## corundum-type V₂O₃, bromine substitutional on oxygen, 1 out of 24
PBEsol results
remark: doubtful
average DOS within approximately ±0.4 eV of the Fermi level: 0.635 states/eV per atom
DOS spin polarization near E_F: 16.89 %
total spin magnetic moment of the cell: 10.7 Bohr magnetons
maximum site-projected spin moment: 1.143 Bohr magnetons